Calculated properties

Crystal; Symmetry; Functional; Result
BaFe4O4(AsO4)2; R3m; r2SCAN+U; cell volume V (hexagonal axes, Z = 3) 741.6 Å³
hcp Tc; P63/mmc; r2SCAN; cell volume V (2 atoms) 28.40 Å³
Ti4GeSiC2; P-6m2; r2SCAN; "cell volume V 104.6 Å³; number of formula units Z 1"
intermetallic GdPtHgMg; F4̄3m; PET-OMat-S (machine-learned potential); cell volume V (16 atoms) 343.5 Å³
Ti2V2SiGe; I4mm; GAM; "cell volume V 171.4 Å³; number of formula units Z 2; volume per atom 14.29 Å³"
palladium platinum germanide (PdPtGe₂); Pmc2₁; MACE-MPA-0 (machine-learned potential); "cell volume V 133.1 Å³; number of formula units Z 2"
gallium selenide (Ga₂Se₅); C2/m; HSE06+D3(BJ); "cell volume V 327.5 Å³; number of formula units Z 2"
tin lead germanide (SnPbGe₂); Pm; LDA; "cell volume V 224.4 Å³; number of atoms in the cell 8"